Computed values

Crystal; Space group; Method; Remark; Result
Ta3BiN4O4; Cm; DFT (PBEsol); -; unit-cell volume (Z = 2) 340.4 Å³
Na2CdTiO4; I-4; hybrid DFT (HSE06); -; unit-cell volume (16 atoms) 241.4 Å³
HgSnSeTe; R3m; DFT-LDA; -; "unit-cell volume (hexagonal axes) 313.5 Å³; number of formula units Z 3; volume per atom 26.13 Å³"
Mn5Si3-type Zr5Si3; P63/mcm; DFT (r2SCAN); -; "unit-cell volume (16 atoms) 308.6 Å³; volume per atom 19.29 Å³"
TaAl; Pm-3m; r²SCAN+rVV10; -; "unit-cell volume 32.88 Å³; number of formula units Z 1"
Pb4SiGe3; Pmm2; SevenNet-l3i5 (machine-learned potential); doubtful: it relaxed to a cell whose proportions differ from the given one's by over 8%; "unit-cell volume 250.7 Å³; number of atoms in the cell 8"
LiNbNCl; P-6m2; PET-OMat-S (machine-learned potential); -; unit-cell volume (8 atoms) 108.5 Å³
InHfPSe6; P21/c; r²SCAN+rVV10; -; "unit-cell volume (Z = 4) 1007 Å³; volume per atom 27.96 Å³"
W3Mo5; Amm2; DFT (r2SCAN); -; "unit-cell volume 503.7 Å³; number of formula units Z 4"
calcium subnitride; R-3m; DFT (PBEsol); -; unit-cell volume (hexagonal axes, Z = 3) 205.8 Å³
Li4Sr3Ge2N6; C2/m; r²SCANh; -; "unit-cell volume (30 atoms) 384.6 Å³; volume per atom 12.82 Å³"
C6H4Cl2CuN2S; P21/m; r²SCAN+rVV10; -; "unit-cell volume 391.7 Å³; number of atoms in the cell 32"
MgHgSeTe; R3m; rSCAN; -; "unit-cell volume (hexagonal axes) 372.0 Å³; number of formula units Z 3; volume per atom 31.00 Å³"
Li2TiN2; P-3m1; DFT (r2SCAN); -; "unit-cell volume 43.70 Å³; number of formula units Z 1"
NaCl-type gallium monotelluride; -; DFT (PBEsol); -; "unit-cell volume 194.5 Å³; number of atoms in the cell 8"
Li3Mg; Fm-3m; MEAM (force field); -; "unit-cell volume 325.7 Å³; number of formula units Z 4"
CoPb2TeO6; Fm-3m; DFT (PBEsol); not the ground state; "unit-cell volume 499.9 Å³; number of atoms in the cell 40"
PbZnSe2; P63mc; r²SCAN+rVV10; -; "unit-cell volume 215.0 Å³; number of formula units Z 2"
anti-B-sesquioxide-type trimagnesium dinitride; -; SevenNet-l3i5 (machine-learned potential); -; "unit-cell volume 356.5 Å³; number of atoms in the cell 30"
Rb2PuBr4F2; P-1; r²SCAN+U; -; "unit-cell volume 283.7 Å³; number of atoms in the cell 9"
ScZnGa2; R-3m; DFT (r2SCAN); -; "unit-cell volume (hexagonal axes) 212.0 Å³; number of atoms in the cell 12"
SiGe9; Imm2; DFT (r2SCAN); -; "unit-cell volume 450.3 Å³; number of formula units Z 2; volume per atom 22.52 Å³"
KIrS2; R-3m; DFT (r2SCAN); -; unit-cell volume (hexagonal axes, Z = 3) 239.5 Å³
BeNbF6; C2/m; r²SCAN+rVV10; -; unit-cell volume (Z = 4) 413.8 Å³
niobium dioxide bromide; P4mm; r²SCAN+D4; -; "unit-cell volume (Z = 4) 338.1 Å³; volume per atom 21.13 Å³"
CsSc9Hf5S24; P2/m; r²SCAN+rVV10; -; "unit-cell volume 1006 Å³; number of atoms in the cell 39"
B2 TiPt; Pm-3m; MACE-MPA-0 (machine-learned potential); -; "unit-cell volume 32.26 Å³; number of formula units Z 1"
SrMn2N3; Cmcm; DFT (PBEsol); -; "unit-cell volume 323.3 Å³; number of formula units Z 4; volume per atom 13.47 Å³"
Ti2PtCuAl2; P-6m2; EAM (force field); -; unit-cell volume (6 atoms) 95.75 Å³
YAl2Si2; P-3m1; DFT (r2SCAN); -; unit-cell volume (Z = 1) 100.1 Å³
NaZr6AlBi; P4/nmm; DFT (r2SCAN); -; unit-cell volume (Z = 2) 430.6 Å³
MgIrAs2; R3m; DFT (PBE); -; unit-cell volume (hexagonal axes, Z = 3) 287.7 Å³